Computed values

Q: What does r²SCAN give for Sc4AgAuGa2 (space group R-3m) (remark: metallic, and in good metals electrons carry most of the heat)?
A: The bulk over shear modulus is 2.19, the longitudinal sound speed is 4.75 km/s, the transverse sound speed is 2.53 km/s, the mean sound speed is 2.82 km/s, the Debye temperature is 313 K and the minimum lattice thermal conductivity is 0.76 W/(m K).

Task: estimate the GGA-PBEsol result for Na3NbSe4 (space group I-43m).
Answer: mean electron effective mass 0.86 electron masses

Task: estimate the r²SCAN result for PrTi2Al20 (space group Fd-3m).
Answer: bulk modulus 93 GPa

Q: What does r²SCAN give for Mg3Au8 intermetallic (space group C2/m)?
A: The elastic constant (C11) is 167 GPa, the elastic constant (C12) is 111 GPa, the elastic constant (C13) is 95.9 GPa, the elastic constant (C22) is 151 GPa, the elastic constant (C23) is 107 GPa and the elastic constant (C33) is 164 GPa.

Q: What does r²SCAN give for tantalum cobalt arsenide (Ta4Co5As5) (space group I-4)?
A: The distance to the next valence band is 0.00 eV.

Q: What does r2SCAN+rVV10 with HSE06 band edges give for Al_Cu in chalcopyrite copper aluminum telluride (remark: further charges may be stable)?
A: The zero phonon line (hole capture at charge +1) is 1.40 eV and the relaxation energy (hole capture at charge +1) is 1.21 eV.

Task: estimate the r²SCAN result for KCa12Si4O18(SO4)2F (space group R-3m).
Answer: field gradient Vzz (K) 1.60 ×10²¹ V/m², field gradient's asymmetry (K) 0.00, quadrupole coupling size (K) 2.33 MHz, highest NQR line (K) 1.16 MHz, field gradient Vzz (S) 0.98 ×10²¹ V/m² and field gradient's asymmetry (S) 0.00

Task: estimate the r²SCAN result for NbSb3O8 (space group Pc) (300 K).
Answer: lattice thermal conductivity 2.8 W/(m K), isotopically pure lattice thermal conductivity 2.8 W/(m K), lattice thermal conductivity in 100 nm grains 2.3 W/(m K), lattice thermal diffusivity 1.2 mm²/s, isochoric heat capacity 2.39 MJ/(m³ K) and heat capacity weighted anharmonic linewidth percent of frequency 2.6